Ag2La2ON3 (Pm)
functional: DFT (PBEsol)
lowest zone-center optical phonon frequency (negative if imaginary): 66.19 1/cm

Li4NiTaO6 (C2)
functional: r2SCAN+U
effective electron mass in the b direction: 2.9 m_0
effective electron mass at 7° to the ab-plane normal: 3.7 m_0
electron effective mass along a direction 7° from [100]: 10 m_0